According to PW91, HfZrVO6 (space group P3m1) has a conventional cell volume of 93.17 Å³ and a number of formula units Z of 1.
According to GFN1-xTB (tight binding), Ga4PAs2Sb (space group R3m) has a conventional cell volume (hexagonal axes, 24 atoms) of 596.2 Å³ and a volume per atom of 24.84 Å³.
According to DFT (r2SCAN), CaLaOsAl (space group R3m) has a conventional cell volume (hexagonal axes) of 358.4 Å³ and a number of formula units Z of 3.
According to vdW-DF2, Cs2ZnSn3Se8 (space group P212121) has a conventional cell volume of 2063 Å³ and a number of formula units Z of 4.
According to DFT (PBE), RbNaPtP2 (space group Cmcm) has a conventional cell volume (Z = 4) of 497.4 Å³.
According to DFT (r2SCAN), Cu8SF6 (space group R-3) has a conventional cell volume (hexagonal axes, 45 atoms) of 545.0 Å³.
At the PET-OMat-S (machine-learned potential) level, PdNiSi2 (space group P21/m) shows a conventional cell volume (Z = 2) of 109.2 Å³.
At the r2SCAN+U level, MnFeO3 (space group C2) shows a conventional cell volume (Z = 4) of 203.8 Å³.
According to r2SCAN0, SrMg2O3 (space group Immm) has a conventional cell volume (Z = 2) of 143.9 Å³.
According to r2SCAN+U, VB2O4 (space group P21/c) has a conventional cell volume of 468.2 Å³ and a number of formula units Z of 8.
At the GFN1-xTB (tight binding) level, Ga4BPAs4 (space group Imm2) shows a conventional cell volume of 426.7 Å³, a number of formula units Z of 2 and a volume per atom of 21.33 Å³.
According to PET-OMat-S (machine-learned potential), AgIn3Sb3 (space group I4mm) (remark: doubtful: it relaxed to a cell whose proportions differ from the given one's by over 8%) has a conventional cell volume of 362.7 Å³ and a number of formula units Z of 2.
At the DFT (r2SCAN) level, Nb2TiMo (space group C2/m) shows a conventional cell volume (Z = 2) of 135.8 Å³ and a volume per atom of 16.97 Å³.
At the DFT (PBE) level, GdGa3O6 (space group C2/m) shows a conventional cell volume of 259.5 Å³, a number of atoms in the cell of 20 and a volume per atom of 12.98 Å³.
At the r2SCAN+SOC level, Y2PtIn (space group P4/mmm) shows a conventional cell volume of 95.61 Å³, a number of atoms in the cell of 4 and a volume per atom of 23.90 Å³.
At the DFT (r2SCAN) level, Li2Al3TaO8 (space group R-3m) shows a conventional cell volume (hexagonal axes, 42 atoms) of 409.1 Å³ and a volume per atom of 9.740 Å³.